Simulation summary

According to PBE, YFe2BGe (Cmcm) (remark: another spin order may be lower) has a net magnetisation per formula unit of 2.1 μ_B.

According to r2SCAN, CdBeF4 (I41/a, no. 88) has a net magnetisation per formula unit of 0.00 μ_B.

According to r2SCAN, AuF (P63/mmc, no. 194) has a net magnetisation per formula unit of 0.00 μ_B.

According to r2SCAN, YScAs (P4/nmm, no. 129) has a net magnetisation per formula unit of 0.19 μ_B.

At the PBEsol level, YMnIr2Al (I-4m2, no. 119) (remark: not the ground state) shows a net magnetisation per formula unit of 3.45 μ_B.

According to r2SCAN, Na3Ca2SbO6 (Fddd, no. 70) has a net magnetisation per formula unit of 0.00 μ_B.

According to r2SCAN, CuFeAlSe4 (P4122) has a net magnetisation per formula unit of 0.00 μ_B.

At the r2SCAN level, YZn4Ge2 (C2/m, no. 12) shows a net magnetisation per formula unit of 0.00 μ_B.

At the r2SCAN+rVV10 level, CsHf8N10 (R3m, no. 160) shows a net magnetisation per formula unit of 0.00 μ_B.

At the HSE12s level, Fe3CoSi4 (R3) shows a net magnetisation per formula unit of 7.38 μ_B.

According to r2SCAN+rVV10, NbNi (R-3m, no. 166) (remark: the magnetic order is undecided) has a net magnetisation per formula unit of 0.25 μ_B.

According to HSE06, EuPtSn2Si (I4mm, no. 107) (remark: another spin order may be lower) has a net magnetisation per formula unit of 6.99 μ_B.

At the r2SCAN level, CaBeAlCN (P3m1, no. 156) shows a net magnetisation per formula unit of 0.00 μ_B.

According to PBEsol, BaPbFeNbO6 (F-43m) (remark: another spin order may be lower) has a net magnetisation per formula unit of 4.92 μ_B.

At the r2SCAN+U+rVV10 level, LiMoO2 (Fd-3m, no. 227) shows a net magnetisation per formula unit of 3.0 μ_B.

At the PBE+D3(BJ) level, NiClI (R3m, no. 160) (remark: other calculations of this phase find no net moment) shows a net magnetisation per formula unit of 2.00 μ_B.

At the r2SCAN level, Mg2Pd3In3 (P63/mcm, no. 193) shows a net magnetisation per formula unit of 0.00 μ_B.

According to PBEsol, Fe2Ir5Ni2 (C2/m) (remark: not the ground state) has a net magnetisation per formula unit of 5.64 μ_B.

At the r2SCAN+rVV10 level, Pt3Au (Pm-3m, no. 221) shows a net magnetisation per formula unit of 0.00 μ_B.

At the r2SCAN+rVV10 level, delafossite LuAgO2 (R-3m, no. 166) shows a net magnetisation per formula unit of 0.00 μ_B.

According to r2SCAN+rVV10, Cs2ZrSe3 (Cmcm, no. 63) has a net magnetisation per formula unit of 0.00 μ_B.

According to r2SCAN, Ga8SbAs7 (R3m, no. 160) has a net magnetisation per formula unit of 0.00 μ_B.

At the r2SCAN level, K4AgCu3F12 (Im-3m, no. 229) shows a net magnetisation per formula unit of 0.00 μ_B.

According to r2SCAN+rVV10, CrMoCCl2 (P2/m, no. 10) has a net magnetisation per formula unit of 0.00 μ_B.

According to r2SCAN, W2Re2Os2BeB2 (Pbcn, no. 60) has a net magnetisation per formula unit of 0.00 μ_B.

According to r2SCAN, Cu2ZnSiTeSe3 (Cm, no. 8) has a net magnetisation per formula unit of 0.00 μ_B.

According to r2SCAN, FeCo5Pd2 (P3m1, no. 156) (remark: another spin order may be lower) has a net magnetisation per formula unit of 12.52 μ_B.

According to PBEsol, Ni3In (Pm-3m) has a net magnetisation per formula unit of 0.67 μ_B.

According to PBE, cubic spinel ZnV2O4 has a net magnetisation per formula unit of 0.00 μ_B.

According to PBEsol, LiMgPtGe (F-43m, no. 216) has a net magnetisation per formula unit of 0.00 μ_B.

At the HSE06 level, GdVO3 (Pnma) (remark: not the ground state) shows a net magnetisation per formula unit of 9.0 μ_B.

At the r2SCAN+rVV10 level, CsKGeS2 (P-1, no. 2) shows a net magnetisation per formula unit of 0.00 μ_B.